DFT results

Formula	Symmetry	System	Functional	Remark	Most negative stable charge state [e]
HfO2	Pca21	La on Hf's site next to Si on Hf's site	HSE06 hybrid DFT	some electrons of La_Hf–Si_Hf(-3) may be the host's own; shallow levels aren't counted	-3
zinc-blende SiGe	F-43m	vacancy of Si next to a vacancy of Si, an ordered alloy	HSE06 hybrid DFT	v_Si–v_Si(-2) can rearrange into a lower defect; v_Si–v_Si can rearrange into a lower defect; shallow levels aren't counted	-2
hexagonal BN	-	defect pair of a H interstitial defect and a H interstitial defect	HSE06 hybrid DFT	shallow levels aren't counted	-2
α-Al2O3	R-3c	defect pair of a N dopant on an O site and a H interstitial defect	HSE06 hybrid DFT	shallow levels aren't counted	-2
wurtzite AlN	P63mc	Ca on Al's site next to a vacancy of Al	HSE06 hybrid DFT	Ca_Al–v_Al(-4) may not be converged; Ca_Al–v_Al can rearrange into a lower defect; shallow levels aren't counted	-4